Crystal & Symmetry & Case & Functional & Remark & Result & expt. \\
\hline
RuTa & P4/mmm & Ru 3d XPS peak, reference: ruthenium, in space group 194 & r2SCAN & - & core-level binding energy referenced to the Fermi level 280.01 eV; ΔBE 0.01 eV; initial-state contribution to the binding energy shift -0.02 eV; final-state relaxation component of ΔBE 0.03 eV & - \\
CuMg2V2O8 & P21/c & - & r2SCAN & - & shear modulus μ 59.0 GPa; modulus of elasticity 152 GPa; transverse contraction ratio 0.28; density 3.97 g cm⁻³; bulk modulus (K) 114 GPa; universal anisotropic index 0.18 & - \\
HfSe$_{4}$Zr$_{2}$ & C2/m & - & r2SCAN & - & volume-specific absorption cross-section σ$_{abs}$/V of a small sphere in H₂O (400–700 nm) 16 μm²/μm³; volume-specific absorption cross-section σ$_{abs}$/V of a small sphere in H₂O (700–1350 nm) 8.3 μm²/μm³ & - \\
C$_{8}$H$_{8}$HoNO$_{9}$ & P-1 & - & r2SCAN+rVV10 & - & avg. Bader charge (N) -1.38 e; avg. Bader charge (H) 0.43 e; avg. Bader charge (Ho) 2.31 e; avg. Bader charge (C) 0.88 e; avg. Bader charge (O) -1.27 e & - \\
Ti8AlC4 & I4/m & (100) surface & r2SCAN & - & γ$_{surf}$ 2.17 J/m² & - \\
tetragonal Mn$_{3}$Ga(001) contact to B3 AlSb(100) & - & - & r2SCAN+rVV10 with HSE06 band edges & this method failed a lab check: a barrier's change between two metals on one substrate & n-type Schottky barrier height 0.97 eV; p-type Schottky barrier height 0.58 eV & - \\
K$_{3}$O$_{3}$SV & P2$_{1}$/m & vacancy on the sulfur sublattice ($\mathrm{v_{S}}$) & r2SCAN with HSE06 band edges & further charges may be stable & number of unpaired spins in charge state +1 1; number of unpaired spins in charge state 0 0.00 & - \\
CoO$_{6}$Pd$_{2}$Zr & P1 & - & r2SCAN & - & density 6.86 g cm⁻³; signed distance to the hull of all other phases (positive above) 88 meV atom⁻¹; cohesive energy per atom 5.18 eV per atom & - \\
crystalline HfV on amorphous ZrO2 with 2 O/nm² between them & - & - & r2SCAN with HSE06 band edges & a learned potential made the glass; doubtful & p-type Schottky barrier height 4.216 eV & - \\
PdZnZr & Cmcm & - & r2SCAN & - & density of states at the Fermi energy 0.58 per eV per atom & - \\
BiMnS2Br & C2/m & - & r2SCAN & - & largest phonon frequency in the Brillouin zone 312 1/cm; maximum longitudinal phonon frequency at the Gamma point 310 1/cm; centroid of the phonon DOS 150 1/cm; Debye temperature from the first moment of the phonon density of states 288 K; widest phononic band gap 0 1/cm; zero-point energy (ZPE) 27.9 meV atom⁻¹ & - \\
cubic TiN(100) contact to tetragonal PrOBr(001) & - & - & r2SCAN+rVV10 with HSE06 band edges & this method failed a lab check: a barrier's change between two metals on one substrate; 4f levels left out & n-type Schottky barrier height 0.638 eV; p-type Schottky barrier height 4.74 eV & - \\
AlBiSbInO$_{6}$ & #146 & under 2 GPa & DD-r2SCANH & - & calculated minimum vertical band gap 4.978 eV & - \\
scheelite LLF & - & - & r2SCAN0, of the electrons alone, at long wavelengths & - & optical anisotropy Δn 0.024; refractive index n 1.471 & refractive index 1.468 (scheelite, at 632.8 nm, in the basal plane, 300 K) \\
CsHSO4 & P21/c & - & r2SCAN & - & position of the strongest infrared absorption band 2934 1/cm; I$_{IR}$ of the strongest band 2069 km/mol; ΣI_IR 5777 km/mol; highest longitudinal-optic (LO) polar mode frequency 3038 1/cm & - \\
InPt$_{2}$Zr & P6$_{3}$/mmc & - & r2SCAN & - & Pt-5d N(E$_{F}$) per eV per Pt atom 0.22; Zr-4d N(E$_{F}$) per eV per Zr atom 0.81; In-5s N(E$_{F}$) per eV per In atom 0.029; In-5p N(E$_{F}$) per eV per In atom 0.55 & - \\
K$_{3}$La$_{3}$PaS$_{8}$ & R-3m & - & r2SCAN+rVV10 & - & effective mass of electrons 1.30 mₑ & - \\
hexagonal CrSb(10-10) contact to tetragonal KN$_{3}$(112) & - & - & r2SCAN+rVV10 with HSE06 band edges & this method failed a lab check: a barrier's change between two metals on one substrate & n-type Schottky barrier height 2.46 eV; p-type Schottky barrier height 3.06 eV & - \\
Co$_{2}$FePt & P4mm & neutral vacancy on the cobalt sublattice (VCo) (next to 8 Co and 4 Fe), supercell size: 32 atoms, reference: pure elements & PBEsol & - & energy of formation 1.92 eV & - \\
Sr3Au2As4 & C2/m & - & HSE06 & - & calculated bandgap 0.00 eV & - \\
C6H16Cl2N2Pd & Cc & - & r2SCAN+rVV10 & - & electron DOS mass m$_{de}$ 8.2 mₑ; N$_{C}$ (300 K) 5.9e+20 per cm³; energy difference between the first and second conduction bands 0.00 eV; effective mass of holes 12 mₑ; DOS effective mass m*$_{DOS}$ (holes) 9.6 mₑ; effective valence band density of states (300 K) 7.5e+20 per cm³ & - \\
YRu3Si2 & P6/mmm & - & r2SCAN & - & avg. Bader charge (Y) 1.82 e; avg. Bader charge (Ru) -0.88 e; avg. Bader charge (Si) 0.41 e & - \\
WAlO4 & C2/m & +2% biaxial strain in the (001) plane, other dimensions held & PBEsol & - & average in-plane normal stress (+ tensile, − compressive) 10.91 GPa & - \\
Ag$_{2}$InO$_{4}$Sc & P-3m1 & at a temperature of 300 K & r2SCAN & - & a-axis κ$_{ph}$ within one 100 nm crystallite 11 W/m·K; κ$_{L}$ along b in a single 100 nm grain 11 W/m·K; lattice thermal conductivity along the c axis within a single 100 nm grain 12 W/m·K & - \\
La3NiGa10 & Pmmm & - & r2SCAN & - & absorptive part of the interband relative permittivity at 0.5 eV 38; absorptive part of the interband relative permittivity at 0.75 eV 33; absorptive part of the interband relative permittivity at 1 eV 32; absorptive part of the interband relative permittivity at 1.25 eV 33; absorptive part of the interband relative permittivity at 1.5 eV 27; absorptive part of the interband relative permittivity at 2 eV 23 & - \\
MgSnP2 & I-42d & +3.6% uniaxial strain along [110] & PBEsol & doubtful & average electronic part of the relative permittivity 9.550; mean long-wavelength refractive index 3.090 & - \\
B$_{4}$CuLi$_{2}$O$_{10}$Pb$_{2}$ & C2/c & - & r2SCAN & - & volume per atom 12.1 A^3/atom & - \\
CuIr$_{4}$La$_{2}$P$_{3}$ & P-4m2 & - & r2SCAN & - & unscreened Drude plasma energy 3.01 eV; smallest eigenvalue of the unscreened plasma frequency tensor 1.91 eV; lowest-energy plasmon 16.55 eV; solar absorptance at zero transmittance 50 %; T$_{vis}$ of a 10 nm film 23 %; width of the hyperbolic region 0.00 eV & - \\
YSbO4 & P-1 & - & r2SCAN & - & formation energy from the elements -2.63 eV per atom & - \\
MgSnN2 & I41/amd & - & PBEsol & - & volume per atom 11.2 A^3/atom & - \\
Cl$_{6}$GaNpRb$_{2}$ & P-1 & - & r2SCAN+rVV10 & - & net magnetization 0.14 T & - \\
C$_{18}$H$_{12}$Lu$_{2}$O$_{14}$ & P-1 & - & r2SCAN+rVV10 & - & splitting of the top two valence bands 0.22 eV & - \\